Computed values

Li2NiO2 [P-3m1] by r²SCAN, from the elastic constants => compressional wave speed in the polycrystal 7.53 km s⁻¹, polycrystalline shear wave velocity v_s 4.40 km s⁻¹, Debye characteristic temperature from elastic data 715 K